Within r2SCAN, quasi-harmonic to first order, Ti<sub>3</sub>MoGa<sub>2</sub> (space group P-3m1) is found to have a mean linear thermal expansion coefficient at 300 K from r2SCAN of 8.3 ×10⁻⁶ K⁻¹, a mean α<sub>L</sub> (r²SCAN, 300–1000 K) of 8.9 ×10⁻⁶ K⁻¹, a r2SCAN-calculated mean Grüneisen constant at 300 K of 1.51, a constant-volume thermal pressure coefficient at 300 K from the r2SCAN functional of 3.73 MPa/K, an α<sub>a</sub> (300 K, r2SCAN) of 7.8 ×10⁻⁶ K⁻¹ and a coefficient of thermal expansion α<sub>b</sub> in the b direction at 300 K calculated with r2SCAN of 7.8 ×10⁻⁶ K⁻¹.
Within r2SCAN, quasi-harmonic to first order, perovskite GdVO<sub>3</sub> is found to have a mean linear thermal expansion coefficient at 300 K from r2SCAN of 4.2 ×10⁻⁶ K⁻¹, a mean α<sub>L</sub> (r²SCAN, 300–1000 K) of 4.3 ×10⁻⁶ K⁻¹, a r2SCAN-calculated mean Grüneisen constant at 300 K of 0.80 and a constant-volume thermal pressure coefficient at 300 K from the r2SCAN functional of 2.32 MPa/K.
Within r2SCAN, quasi-harmonic to first order, HfNF (space group P21/c) is found to have a mean linear thermal expansion coefficient at 300 K from r2SCAN of 8.3 ×10⁻⁶ K⁻¹, a r2SCAN-calculated mean Grüneisen constant at 300 K of 1.38, a constant-volume thermal pressure coefficient at 300 K from the r2SCAN functional of 3.59 MPa/K, an α<sub>a</sub> (300 K, r2SCAN) of -3.2 ×10⁻⁶ K⁻¹, a coefficient of thermal expansion α<sub>b</sub> in the b direction at 300 K calculated with r2SCAN of 10.9 ×10⁻⁶ K⁻¹ and a r²SCAN linear thermal expansion coefficient α<sub>c</sub> at 300 K of 10.0 ×10⁻⁶ K⁻¹.
Within r2SCAN, quasi-harmonic to first order, Nd<sub>2</sub>Zn<sub>6</sub>Ge<sub>3</sub> (space group P-62m) is found to have a mean linear thermal expansion coefficient at 300 K from r2SCAN of 16.6 ×10⁻⁶ K⁻¹, a mean α<sub>L</sub> (r²SCAN, 300–1000 K) of 17.1 ×10⁻⁶ K⁻¹, a r2SCAN-calculated mean Grüneisen constant at 300 K of 1.96 and a constant-volume thermal pressure coefficient at 300 K from the r2SCAN functional of 4.19 MPa/K.
Within r2SCAN, quasi-harmonic to first order, Y4MnGa12 (space group Im-3m) is found to have a mean linear thermal expansion coefficient at 300 K from r2SCAN of 16.5 ×10⁻⁶ K⁻¹, a mean α<sub>L</sub> (r²SCAN, 300–1000 K) of 17.1 ×10⁻⁶ K⁻¹, a r2SCAN-calculated mean Grüneisen constant at 300 K of 1.80 and a constant-volume thermal pressure coefficient at 300 K from the r2SCAN functional of 3.87 MPa/K.